r2SCAN+rVV10 predicts that K1 Mg1 Te3 Y1 (space group Cmcm) has an enthalpy of formation of -1.42 eV atom⁻¹.
HSE06 hybrid DFT gives the Al1 Ba2 Pt2 (10-10) surface (space group R-3m) (t_film = 5.0 Å) (remark: doubtful: it includes the strain energy of another functional's geometry) a surface formation energy of 0.74 J/m².
HSE06 hybrid DFT gives Ag2 Cu4 F9 (space group C2/c) a calculated single-spin-channel band gap of 3.49 eV.
r2SCAN+rVV10 predicts that Ag1 Ba2 Ir1 N1 (space group P4/mmm) has a real part ε1 of the complex permittivity for 633 nm light of -2.8 and an imaginary part of the dielectric constant at a wavelength of 633 nm of 12.
r2SCAN+rVV10 with HSE06 band edges gives Fm-3m Ni(100) on Fm-3m CaO(100) (remark: this method failed a lab check: a barrier's change between two metals on one substrate) a φBn of 2.12 eV and a φBp of 3.19 eV.
HSE06 + SOC gives Sc2TeS2 (space group Immm) an intrinsic Seebeck coefficient at 900 K of 192 μV/K.
a hydrogen-like model (on r2SCAN's band mass) gives As on Ge's site in Sn3GeO8 (space group Immm) (remark: a hydrogen-like estimate) a depth of the defect donor level from the conduction band edge (HSE06 hybrid functional) of 0.02 eV and a deepest defect energy level above the VBM or below the CBM, whichever is closer (DFT-HSE06) of 0.02 eV.
r2SCAN meta-GGA predicts that Ga3 Ir1 Y3 (space group C2/m) has a single-crystal elastic constant C11 of 145 GPa, a single-crystal elastic constant C12 of 59.3 GPa, a single-crystal elastic constant C13 of 48.9 GPa, a single-crystal elastic constant C22 of 136 GPa, a single-crystal elastic constant C23 of 71.6 GPa and a single-crystal elastic constant C33 of 135 GPa.